With MACE-MPA-0 (machine-learned potential), we obtain for Nb (Im-3m) (-1.5% biaxial strain in the (001) plane) an energy relative to the unstrained structure of 6.433 meV/atom and a mean biaxial stress (tension positive) of -3.866 GPa.
With EAM (force field), we obtain for WMo (R3, #146) (-3.6% biaxial strain in the (10-10) plane) an energy relative to the unstrained structure of 60.46 meV/atom and a mean biaxial stress (tension positive) of -16.36 GPa.
Calculations on zinc-blende InP (F-43m) (-0.75% biaxial strain in the (111) plane) with PBEsol+D3(BJ) yield an energy relative to the unstrained structure of 1.337 meV/atom and a mean biaxial stress (tension positive) of -1.115 GPa.
Calculations on Mg<sub>2</sub>Si (Fm-3m, #225) (+1.6% uniaxial strain along [111]) with PBE yield an energy relative to the unstrained structure of 1.754 meV/atom and a σ (uniaxial, tension positive) of 1.597 GPa.
Calculations on ZrTi5N6 (C2/m) (+2% biaxial strain in the (001) plane, other dimensions held) with GFN1-xTB (tight binding) yield an energy relative to the unstrained structure of 12.46 meV/atom and a mean biaxial stress (tension positive) of 9.675 GPa.
With MACE-MPA-0 (machine-learned potential), we obtain for HgZnSe2 (P3m1) (+0.8% biaxial strain in the (10-10) plane) an energy relative to the unstrained structure of 0.808 meV/atom and a mean biaxial stress (tension positive) of 0.594 GPa.
With PET-OMat-S (machine-learned potential), we obtain for RuCo<sub>3</sub>GeSi<sub>3</sub> (R3, #146) (+1.5% biaxial strain in the (0001) plane, other dimensions held) an energy relative to the unstrained structure of 7.091 meV/atom and a mean biaxial stress (tension positive) of 6.093 GPa.
Calculations on stishovite (SiO<sub>2</sub>) (-3.6% uniaxial strain along [110], other dimensions held) with non-SCC DFTB (tight binding) yield an energy relative to the unstrained structure of 24.13 meV/atom and a σ (uniaxial, tension positive) of -30.39 GPa.
Calculations on HP3-SiS<sub>2</sub> (-4.5% biaxial strain in the (001) plane, other dimensions held) with r2SCAN yield an energy relative to the unstrained structure of 18.79 meV/atom and a mean biaxial stress (tension positive) of -3.224 GPa.
Calculations on Ga<sub>2</sub>AlN<sub>3</sub> (P3m1, #156) (+2% biaxial strain in the (0001) plane, other dimensions held) with PET-OMAD-S (machine-learned potential) yield an energy relative to the unstrained structure of 12.41 meV/atom and a mean biaxial stress (tension positive) of 8.583 GPa.
Calculations on SnSi<sub>3</sub> (P-4m2, #115) (-2.4% uniaxial strain along [100]) with PW91 yield an energy relative to the unstrained structure of 5.491 meV/atom and a σ (uniaxial, tension positive) of -3.108 GPa.
With Stillinger-Weber (force field), we obtain for Zn<sub>5</sub>S<sub>3</sub>Se<sub>2</sub> (R3m, #160) (+1.5% biaxial strain in the (10-10) plane) an energy relative to the unstrained structure of 3.557 meV/atom and a mean biaxial stress (tension positive) of 1.775 GPa.
Calculations on zinc-blende AlP (F-43m) (-1.5% biaxial strain in the (001) plane) with SCAN yield an energy relative to the unstrained structure of 4.159 meV/atom and a mean biaxial stress (tension positive) of -2.206 GPa.
Calculations on zinc-blende GaAs (F-43m) (-0.5% uniaxial strain along [110]) with PBE yield an energy relative to the unstrained structure of 0.231 meV/atom and a σ (uniaxial, tension positive) of -0.522 GPa.
Calculations on MgZnSe2 (P3m1) (-1.5% biaxial strain in the (0001) plane, other dimensions held) with SevenNet-l3i5 (machine-learned potential) yield an energy relative to the unstrained structure of 3.992 meV/atom and a mean biaxial stress (tension positive) of -1.725 GPa.
Calculations on rock salt CaS (Fm-3m, #225) (+1.6% biaxial strain in the (111) plane, other dimensions held) with LDA yield an energy relative to the unstrained structure of 5.156 meV/atom and a mean biaxial stress (tension positive) of 2.400 GPa.
Calculations on niccolite (NiAs) (+2% biaxial strain in the (0001) plane, other dimensions held) with PET-OMat-S (machine-learned potential) yield an energy relative to the unstrained structure of 9.688 meV/atom and a mean biaxial stress (tension positive) of 4.925 GPa.
With PBEsol, we obtain for Ruddlesden-Popper Ba2SnO4 (I4/mmm) (+1.6% uniaxial strain along [001], other dimensions held) an energy relative to the unstrained structure of 2.241 meV/atom and a σ (uniaxial, tension positive) of 2.974 GPa.
With PET-OMat-S (machine-learned potential), we obtain for α-Li<sub>2</sub>O (+2.4% biaxial strain in the (111) plane, other dimensions held) an energy relative to the unstrained structure of 5.773 meV/atom and a mean biaxial stress (tension positive) of 4.411 GPa.
Calculations on Rb<sub>2</sub>PtC<sub>2</sub> (P-3m1, #164) (+3% biaxial strain in the (0001) plane) with PBEsol yield an energy relative to the unstrained structure of 7.107 meV/atom and a mean biaxial stress (tension positive) of 1.429 GPa.
With PET-MAD-S 1.6 (machine-learned potential), we obtain for B2 ScRu (-0.5% biaxial strain in the (001) plane) an energy relative to the unstrained structure of 0.539 meV/atom and a mean biaxial stress (tension positive) of -1.188 GPa.
Calculations on Cd<sub>2</sub>HgS<sub>3</sub> (I-4m2, #119) (+1% biaxial strain in the (001) plane) with LDA yield an energy relative to the unstrained structure of 0.634 meV/atom and a mean biaxial stress (tension positive) of 0.469 GPa.
Calculations on hcp Hf (P6<sub>3</sub>/mmc, #194) (+4.5% shear strain between [1-100] and [11-20]) with PET-OMat-S (machine-learned potential) yield an energy relative to the unstrained structure of 8.447 meV/atom and a shearing stress of 2.646 GPa.
With MEAM (force field), we obtain for α-Mg (+3% biaxial strain in the (0001) plane) an energy relative to the unstrained structure of 8.788 meV/atom and a mean biaxial stress (tension positive) of 1.889 GPa.
Calculations on MgZnO<sub>2</sub> (P-4m2, #115) (+0.8% biaxial strain in the (100) plane) with PET-OMat-S+D3(BJ) (machine-learned potential) yield an energy relative to the unstrained structure of 1.032 meV/atom and a mean biaxial stress (tension positive) of 1.717 GPa.
Calculations on TaNb2N3 (P21/m) (+1% uniaxial strain along [001]) with PET-OMat-S (machine-learned potential) yield an energy relative to the unstrained structure of 0.736 meV/atom and a σ (uniaxial, tension positive) of 2.068 GPa.
Calculations on Cd<sub>2</sub>STe (P3m1, #156) (+0.5% uniaxial strain along [11-20]) with PBE+D3 yield an energy relative to the unstrained structure of 0.072 meV/atom and a σ (uniaxial, tension positive) of 0.176 GPa.
With SevenNet-l3i5+D3(BJ) (machine-learned potential), we obtain for berndtite (SnS<sub>2</sub>) (P-3m1, #164) (-1% biaxial strain in the (0001) plane) an energy relative to the unstrained structure of 2.123 meV/atom and a mean biaxial stress (tension positive) of -1.541 GPa.
With vdW-DF-C09, we obtain for NaCl-type InTe (-3% biaxial strain in the (111) plane, other dimensions held) (remark: doubtful) an energy relative to the unstrained structure of 18.02 meV/atom.
With PET-OMAD-S (machine-learned potential), we obtain for Ta<sub>4</sub>WTi<sub>2</sub>C<sub>7</sub> (Cm, #8) (-2.4% biaxial strain in the (001) plane) an energy relative to the unstrained structure of 20.01 meV/atom and a mean biaxial stress (tension positive) of -13.13 GPa.
With LDA, we obtain for wurtzite SiC (+1.2% uniaxial strain along [0001]) an energy relative to the unstrained structure of 2.537 meV/atom and a σ (uniaxial, tension positive) of 6.677 GPa.
Calculations on Al<sub>2</sub>TaNbN<sub>4</sub>O<sub>2</sub> (P1, #1) (-1.6% uniaxial strain along [100]) with PET-OMat-S (machine-learned potential) yield an energy relative to the unstrained structure of 1.257 meV/atom and a σ (uniaxial, tension positive) of -1.503 GPa.